DFT results

Formula	Symmetry	Functional	Electron-phonon coupling constant
orthorhombic C2 Ni1 Y1	Amm2, No. 38	linear response in r2SCAN	0.52
Ti7NbN8	Fm-3m	linear response in r2SCAN	0.99